First-principles data

With HSE06+D3, we obtain for orthorhombic zinc silicon nitride a unit cell volume of 161.0 Å³, a number of atoms in the cell of 16 and a volume per atom of 10.06 Å³.

Calculations on CuTaO3 [C2/m] with DFT-r2SCAN yield a unit cell volume of 301.2 Å³ and a number of formula units Z of 4.

Calculations on GaAlSb2 [No. 115] with DFT-r2SCAN yield a volume of the conventional unit cell of 116.9 Å³, a number of atoms in the cell of 4 and a volume per atom of 29.22 Å³.

Calculations on PtAgCuAl [No. 47] with EAM (force field) (remark: doubtful: it relaxed to a cell whose proportions differ from the given one's by over 8%) yield a volume of the unit cell (Z = 1) of 58.49 Å³ and a volume per atom of 14.62 Å³.

With DFT (LDA), we obtain for B1 strontium monosulfide a unit-cell volume (8 atoms) of 206.9 Å³.

With DFT-r2SCAN, we obtain for Sc2Zr4TiIr3 [P4/mbm] a cell volume V (Z = 2) of 407.6 Å³.

With DFT-PBEsol, we obtain for La2CoAuC [No. 123] a unit cell volume of 101.2 Å³, a number of formula units Z of 1 and a volume per atom of 20.25 Å³.

Calculations on FeOsAs4 [No. 18] with DFT-r2SCAN yield a cell volume V of 193.4 Å³ and a number of atoms in the cell of 12.

With DFT-PBEsol, we obtain for HfSnS4 [P-4m2] a unit cell volume (Z = 1) of 125.2 Å³ and a volume per atom of 20.87 Å³.

With rVV10, we obtain for C8H6Se2 [No. 14] a conventional cell volume of 384.7 Å³ and a number of atoms in the cell of 32.

With HSE06+D3(BJ), we obtain for ScBi3Se2Te4 [No. 6] a unit-cell volume of 295.6 Å³ and a number of formula units Z of 1.

Calculations on Ag3AuSb4Te4 [No. 8] with DFT-HSE06 (remark: doubtful: it relaxed to a cell whose proportions differ from the given one's by over 8%) yield a cell volume of 699.4 Å³ and a number of formula units Z of 2.

With DFT-r2SCAN, we obtain for boron orthophosphate [No. 7] a volume of the conventional unit cell (12 atoms) of 124.7 Å³.

Calculations on cadmium monosulfide [No. 186] with MACE-MPA-0 (machine-learned potential) yield a unit cell volume of 315.7 Å³ and a number of formula units Z of 6.

With MACE-MPA-0 (machine-learned potential), we obtain for TiNbMo2 [No. 225] a cell volume of 264.9 Å³ and a number of formula units Z of 4.

With DFT-r2SCAN, we obtain for Nb2NiSi2 [No. 8] a volume of the conventional unit cell (30 atoms) of 435.3 Å³.

Calculations on InCl2I [No. 12] with DFT (LDA) yield a cell volume (16 atoms) of 525.9 Å³.

Calculations on Mn2ZnAs2 [No. 164] with DFT-PBE yield a unit cell volume of 90.80 Å³ and a number of formula units Z of 1.

Calculations on Y5Sb2 [No. 15] with r2SCAN+rVV10 yield a unit cell volume of 830.8 Å³ and a number of formula units Z of 4.

Calculations on V3FePt2 [No. 123] with DFT-r2SCAN yield a conventional cell volume (6 atoms) of 81.06 Å³.

With MACE-MPA-0 (machine-learned potential), we obtain for rock-salt sodium hydride a unit cell volume of 114.9 Å³, a number of atoms in the cell of 8 and a volume per atom of 14.36 Å³.

With optB88-vdW, we obtain for Ti3Mo2Pt [No. 123] a volume of the conventional unit cell of 94.59 Å³ and a number of atoms in the cell of 6.

Calculations on In2AsP [P-4m2] with PBE+D3(BJ) yield a cell volume of 107.5 Å³ and a number of formula units Z of 1.

Calculations on Rh3F4 [No. 223] with DFT-r2SCAN yield a conventional cell volume (Z = 2) of 195.3 Å³.